First-principles data

r2SCAN+rVV10 predicts that ordered Mg0.2Cd0.8Se (space group #160) has a vibrational free energy (50 K) of 24 meV/atom, a vibrational free energy (100 K) of 17 meV/atom, a vibrational free energy (200 K) of -9 meV/atom, a vibrational free energy (298 K) of -47 meV/atom, a vibrational free energy (600 K) of -206 meV/atom and a vibrational free energy (1000 K) of -476 meV/atom. r²SCAN gives Ba3O13V4 (space group #15) a vibrational free energy (50 K) of 67 meV/atom, a vibrational free energy (100 K) of 64 meV/atom, a vibrational free energy (200 K) of 51 meV/atom, a vibrational free energy (298 K) of 29 meV/atom, a vibrational free energy (600 K) of -73 meV/atom and a vibrational free energy (1000 K) of -262 meV/atom. r2SCAN+U predicts that AuCuNiO4 (space group #74) has a vibrational free energy (50 K) of 57 meV/atom, a vibrational free energy (100 K) of 56 meV/atom, a vibrational free energy (200 K) of 46 meV/atom, a vibrational free energy (298 K) of 27 meV/atom, a vibrational free energy (600 K) of -66 meV/atom and a vibrational free energy (1000 K) of -247 meV/atom.